Calculated properties

Calculations on p-type carriers in Zn3BeTe4 [No. 215] with r2SCAN+SOC yield an absolute Seebeck coefficient S(T = 600 K) at doping level N = 1e+18 cm⁻³ of 557 uV/K, an absolute Seebeck coefficient S(T = 600 K) at doping level N = 1e+19 cm⁻³ of 360 uV/K, an absolute Seebeck coefficient S(T = 600 K) at doping level N = 1e+20 cm⁻³ of 177 uV/K and an absolute Seebeck coefficient S(T = 600 K) at doping level N = 1e+21 cm⁻³ of 60 uV/K.
Calculations on negative charge carriers (e⁻) in SrCa2F6 [No. 139] with r2SCAN+SOC yield an absolute Seebeck coefficient S(T = 600 K) at doping level N = 1e+18 cm⁻³ of -517 uV/K, an absolute Seebeck coefficient S(T = 600 K) at doping level N = 1e+19 cm⁻³ of -321 uV/K and an absolute Seebeck coefficient S(T = 600 K) at doping level N = 1e+20 cm⁻³ of -141 uV/K.
Calculations on holes in InAsS4 [I-4] with HSE06+SOC yield an absolute Seebeck coefficient S(T = 600 K) at doping level N = 1e+18 cm⁻³ of 741 uV/K, an absolute Seebeck coefficient S(T = 600 K) at doping level N = 1e+19 cm⁻³ of 543 uV/K, an absolute Seebeck coefficient S(T = 600 K) at doping level N = 1e+20 cm⁻³ of 349 uV/K and an absolute Seebeck coefficient S(T = 600 K) at doping level N = 1e+21 cm⁻³ of 179 uV/K.
Calculations on p-type carriers in La2O2(CO3) (lanthanum oxycarbonate) [No. 15] with HSE06+SOC yield an absolute Seebeck coefficient S(T = 600 K) at doping level N = 1e+18 cm⁻³ of 728 uV/K, an absolute Seebeck coefficient S(T = 600 K) at doping level N = 1e+19 cm⁻³ of 530 uV/K, an absolute Seebeck coefficient S(T = 600 K) at doping level N = 1e+20 cm⁻³ of 332 uV/K and an absolute Seebeck coefficient S(T = 600 K) at doping level N = 1e+21 cm⁻³ of 137 uV/K.